First-principles data

Within PBEsol, orthorhombic Ag-Cu-Sn compound AgCu₂Sn (space group Pmn2₁) is found to have a cell volume of 122.8 Å³ and a number of atoms in the cell of 8.

Within PBE, orthorhombic PbAu₄GeP₄ (space group Amm2) is found to have a unit cell volume (Z = 2) of 418.5 Å³.

orthorhombic barium strontium yttrium sulfide BaSrY₂S₅ (space group Pnma) was studied in r2SCAN, where its unit cell volume equals 1003 Å³, its number of formula units Z equals 4 and its volume per atom equals 27.85 Å³.

tetragonal Cu-Ag-Al compound CuAg₂Al (space group I4/mmm) was studied in r2SCAN, where its volume of the conventional unit cell (Z = 2) equals 121.0 Å³ and its volume per atom equals 15.13 Å³.

Within r2SCAN, rhombohedral Cs₂EuC₂O₆ (space group R3̄m) is found to have a cell volume V (hexagonal axes) of 571.9 Å³, a number of atoms in the cell of 33 and a volume per atom of 17.33 Å³.

monoclinic Ga₂InP₂Sb (space group Cm) was studied in SCAN+rVV10, where its unit cell volume (12 atoms) equals 291.9 Å³ and its volume per atom equals 24.32 Å³.

Sc4SiGeS2 (space group Cmmm) was studied in r2SCAN, where its unit-cell volume equals 309.3 Å³ and its number of atoms in the cell equals 16.

Within PET-OMat-S (machine-learned potential), RuCo6 (space group C2/m) is found to have a unit cell volume of 158.2 Å³ and a number of atoms in the cell of 14.

Zn2TeSe (space group P-4m2) was studied in r2SCAN, where its cell volume equals 102.3 Å³, its number of formula units Z equals 1 and its volume per atom equals 25.58 Å³.

Within r2SCAN, Y2NiZn3 (space group Pmm2) is found to have a unit cell volume (6 atoms) of 115.4 Å³ and a volume per atom of 19.23 Å³.

Within r2SCAN+rVV10, rhombohedral nickel telluride NiTe (space group R3m) is found to have a conventional cell volume (hexagonal axes) of 339.1 Å³, a number of atoms in the cell of 18 and a volume per atom of 18.84 Å³.

SrNiO2 (space group Fd-3m) was studied in r2SCAN+U, where its volume of the unit cell (64 atoms) equals 801.9 Å³ and its volume per atom equals 12.53 Å³.

Within r2SCAN+rVV10, rhombohedral Rb-Pd-Cd compound RbPdCd₃ (space group R3̄m) is found to have a cell volume (hexagonal axes) of 837.9 Å³ and a number of atoms in the cell of 30.

tetragonal potassium copper fluoride KCuF₂ (space group P4/mmm) was studied in SevenNet-l3i5 (machine-learned potential), where its conventional cell volume (4 atoms) equals 63.54 Å³.

monoclinic AlInBeSe₂S₂ (space group C2) was studied in HSE06, where its unit cell volume (14 atoms) equals 315.3 Å³ and its volume per atom equals 22.52 Å³.

Co2Ni4AlGe5 (space group I4/mmm) was studied in PET-OMat-S (machine-learned potential), where its unit-cell volume (Z = 2) equals 302.8 Å³ and its volume per atom equals 12.62 Å³.

monoclinic bismuth copper oxide BiCu₂O₃ (space group C2/m) was studied in r2SCAN+U, where its unit cell volume equals 319.4 Å³ and its number of atoms in the cell equals 24.

Within SevenNet-l3i5 (machine-learned potential), tetragonal Co-Ni compound Co₅Ni₄ (space group I4/mmm) is found to have a unit-cell volume (Z = 2) of 192.2 Å³.

Within r2SCAN, SrAu2SnSe4 (space group I222) is found to have a cell volume V (Z = 2) of 460.2 Å³.

Within PBEsol, SrRu2Ge2 (space group I4/mmm) is found to have a cell volume V of 187.7 Å³ and a number of formula units Z of 2.

rhombohedral WSSe (space group R3m) was studied in HSE06+D3(BJ), where its unit cell volume (hexagonal axes, 18 atoms) equals 320.8 Å³ and its volume per atom equals 17.82 Å³.

tetragonal ThCaB₄C₄ (space group P4/m) was studied in PBEsol, where its unit cell volume equals 106.7 Å³, its number of atoms in the cell equals 10 and its volume per atom equals 10.67 Å³.

As2Se3 (space group C2/m) was studied in PET-OMat-S+D3(BJ) (machine-learned potential), where its volume of the unit cell equals 464.5 Å³ and its number of atoms in the cell equals 20.

Within r2SCAN, VFeCoSi (space group F-43m) is found to have a cell volume V (Z = 4) of 177.1 Å³.

Within PBEsol, orthorhombic Eu-Ca-Sn compound EuCa₂Sn₄ (space group Immm) is found to have a conventional cell volume of 413.8 Å³, a number of formula units Z of 2 and a volume per atom of 29.56 Å³.

Within PBEsol, tetragonal GdTeF (space group P4/nmm) is found to have a unit cell volume (6 atoms) of 122.7 Å³ and a volume per atom of 20.46 Å³.

trigonal V-Fe-Al compound VFe₃Al₂ (space group P3̄m1) was studied in r2SCAN, where its cell volume V (6 atoms) equals 72.66 Å³.

Within PBEsol, tetragonal ordered Sc₀.₅Al₀.₅N (space group P4̄m2) is found to have a conventional cell volume (4 atoms) of 49.08 Å³ and a volume per atom of 12.27 Å³.

Within PBE, PdBi (space group P63/mmc) is found to have a volume of the conventional unit cell (Z = 2) of 93.01 Å³.

Within r2SCAN, trigonal gallium zirconium oxide Ga₂ZrO₃ (space group P3̄1m) is found to have a cell volume V of 371.3 Å³, a number of formula units Z of 4 and a volume per atom of 15.47 Å³.

Within PBEsol, rhombohedral zirconium vanadium carbide ZrVC₂ (space group R3̄m) is found to have a unit cell volume (hexagonal axes, Z = 3) of 127.6 Å³ and a volume per atom of 10.63 Å³.

tetragonal yttrium gallium nitride YGaN₂ (space group P4̄m2) was studied in PBEsol, where its volume of the unit cell (Z = 1) equals 57.80 Å³.